ordered YAgSe$_{1.5}$S$_{0.5}$ (Cm, No. 8); r2SCAN; mean atoms-in-molecules (AIM) basin volume for Ag 21.1 Å3; mean atoms-in-molecules (AIM) basin volume for Y 14.9 Å3; mean atoms-in-molecules (AIM) basin volume for Se 30.5 Å3; mean atoms-in-molecules (AIM) basin volume for S 27.6 Å3
monoclinic K$_2$TeCl$_6$; r2SCAN+rVV10; mean atoms-in-molecules (AIM) basin volume for K 21.4 Å3; mean atoms-in-molecules (AIM) basin volume for Te 16.9 Å3; mean atoms-in-molecules (AIM) basin volume for Cl 32.6 Å3
ZrP$_2$S$_6$ (P4$_2$/m, No. 84); r2SCAN; mean atoms-in-molecules (AIM) basin volume for Zr 12.8 Å3; mean atoms-in-molecules (AIM) basin volume for P 10.7 Å3; mean atoms-in-molecules (AIM) basin volume for S 29.6 Å3
Y$_3$Ag$_3$TiS$_8$ (R$\bar{3}$m, No. 166); r2SCAN; mean atoms-in-molecules (AIM) basin volume for Ag 19.0 Å3; mean atoms-in-molecules (AIM) basin volume for Y 14.4 Å3; mean atoms-in-molecules (AIM) basin volume for Ti 9.2 Å3; mean atoms-in-molecules (AIM) basin volume for S 27.6 Å3
CeIBr (P6$_3$/mmc, No. 194); r2SCAN+rVV10; mean atoms-in-molecules (AIM) basin volume for Ce 25.4 Å3; mean atoms-in-molecules (AIM) basin volume for I 45.2 Å3; mean atoms-in-molecules (AIM) basin volume for Br 37.2 Å3
KTlSiTe$_2$S (C2/m, No. 12); r2SCAN+rVV10; mean atoms-in-molecules (AIM) basin volume for K 23.0 Å3; mean atoms-in-molecules (AIM) basin volume for Tl 32.7 Å3; mean atoms-in-molecules (AIM) basin volume for Si 11.2 Å3; mean atoms-in-molecules (AIM) basin volume for Te 47.2 Å3; mean atoms-in-molecules (AIM) basin volume for S 33.4 Å3
Sr$_2$CoRhIn$_4$ (Amm2, No. 38); r2SCAN; mean atoms-in-molecules (AIM) basin volume for Sr 20.1 Å3; mean atoms-in-molecules (AIM) basin volume for Co 19.7 Å3; mean atoms-in-molecules (AIM) basin volume for Rh 24.7 Å3; mean atoms-in-molecules (AIM) basin volume for In 27.6 Å3
Hf$_2$BiSb (P4mm, No. 99); r2SCAN; mean atoms-in-molecules (AIM) basin volume for Hf 17.8 Å3; mean atoms-in-molecules (AIM) basin volume for Bi 33.0 Å3; mean atoms-in-molecules (AIM) basin volume for Sb 32.3 Å3